First-principles data

FeCo₄Cu₃ (space group Pmmm, No. 47), biaxial ε∥ = +3%, (100) plane / r2SCAN-L / density of states N(E) averaged over approximately EF ± 0.2 eV: 0.735 states/eV per atom / spin polarization near the Fermi level: -61.62 % / largest local spin magnetic moment μ_spin: 2.735 Bohr magnetons
Ag3AsSe4 (space group P-43m) / LDA+SOC / density of states N(E) averaged over approximately EF ± 0.2 eV: 0.438 states/eV per atom
CaC₆ (space group R3̄m, No. 166), (101̄0) face, 6.2 Å slab / PBEsol (remark: doubtful) / density of states N(E) averaged over approximately EF ± 0.2 eV: 0.266 states/eV per atom
Zr₂Au₄ZnAl (space group P3̄m1, No. 164) / PBEsol / density of states N(E) averaged over approximately EF ± 0.2 eV: 0.487 states/eV per atom / Voigt–Reuss–Hill shear modulus: 55.72 GPa / Young's modulus E in the Hill approximation: 148.9 GPa / stiffness matrix element C11: 222.2 GPa / stiffness matrix element C12: 126.7 GPa / stiffness matrix element C13: 96.55 GPa